We ran r2SCAN+rVV10 on Cs2PdI2Cl4 (I4/mmm) and found that its formation enthalpy is -1.36 eV per atom.

We ran r²SCAN on Ni4Hf3Ge4 (Immm, no. 71) and found that its formation enthalpy is -0.69 eV per atom.

When C2H2N4O2 (P2_1/c, no. 14) is calculated with r2SCAN+rVV10, the formation enthalpy is -0.05 eV per atom.

We ran r²SCAN on YTi31C31H (P4mm, no. 99) and found that its formation enthalpy is -0.94 eV per atom.

We ran rev-vdW-DF2 on Sn4AuNi (P2_1/c, no. 14) (remark: doubtful: it includes the strain energy of another functional's geometry) and found that its formation enthalpy is -0.14 eV per atom.

When W2Ta2S7Te (P3m1, no. 156) is calculated with HSE06+D3(BJ) (remark: doubtful: it includes the strain energy of another functional's geometry), the formation enthalpy is -0.97 eV per atom.

When La12GeSi6 (Im-3) is calculated with r²SCAN, the formation enthalpy is -0.60 eV per atom.

When MgCaSi (Pnma, no. 62) is calculated with SCAN, the formation enthalpy is -0.49 eV per atom.

We ran r2SCAN+rVV10 on NiHfSi2 (Pmn2_1, no. 31) and found that its formation enthalpy is -0.59 eV per atom.

When CrCuIn2S4 (Amm2, no. 38) is calculated with HSE (remark: doubtful: it includes the strain energy of another functional's geometry), the formation enthalpy is -0.58 eV per atom.

We ran r2SCAN+rVV10 on Co2La2S5 (C2/m, no. 12) and found that its formation enthalpy is -1.46 eV per atom.

When LiBeBi (P63mc) is calculated with PET-OMAD-S+D3(BJ) (machine-learned potential), the formation enthalpy is -0.12 eV per atom.